Crystal; Space group; Functional; Conventional cell volume (Z = 2) [Å³]; Volume per atom [Å³]
Ca2VCl6; C2/m, no. 12; r2SCAN+U+rVV10; 457.7; 25.43